compound; space group; case; method; result
Dy2Rh6B; Fm-3m; -; r2SCAN; "shear modulus 88 GPa; Young's modulus 228 GPa"
Ga2In6PdO8; Fm-3m, #225; -; r2SCAN shifted to the HSE06 gap; "refractive index at long wavelengths 2.49; electronic permittivity 6.21; refractive index at 589 nm 2.86; onset of direct absorption at 1 per μm 1.94 eV; theoretical onset above band gap 0.06 eV; onset of direct absorption at 10 per μm 2.62 eV"
WNi9Zn2; P4/mmm; -; r2SCAN; states at the Fermi level 0.47 per eV per atom
B20 ruthenium monosilicide; -; XPS Si 2p3/2 signal; HSE06; binding energy from the valence band top 99.61 eV